DFT results

Formula; Space group; Method; Remark; Magnetic moment per formula unit [μB]
LiFeO3; No. 148; r²SCAN; -; 0.00
Ta2NbVS8; No. 25; r2SCAN+D3(BJ); doubtful; 0.41
monoclinic MoO2; P21/c; r2SCAN+rVV10; -; 0.00
Mn2V3Te8; No. 12; r2SCAN+rVV10; -; 13.37